Computed values

rhombohedral MnHfO3 [R3c, no. 161] was studied in r²SCAN+U, with HSE06's ε∞, where its static dielectric constant ε0 equals 20.8.

tetragonal manganese distannide [I4/mcm, no. 140] was studied in r2SCAN meta-GGA, where its average on-site force constant of Mn equals 92 N/m and its average on-site force constant of Sn equals 68 N/m.